CoPd3 (space group Pm-3m) was studied in DFT (PBE), where its total magnetic moment equals 3.02 μB per formula unit.
Within DFT (r2SCAN), tetragonal monostrontium ruthenate (space group I4/mcm) is found to have a total magnetic moment of 2.01 μB per formula unit.
Within DFT (r2SCAN), cubic BeCd3Te4 (space group P-43m) is found to have a total magnetic moment of 0.00 μB per formula unit.
tetragonal Sn3Ni12Ge (space group P4/mmm) was studied in DFT (r2SCAN), where its total magnetic moment equals 0.54 μB per formula unit.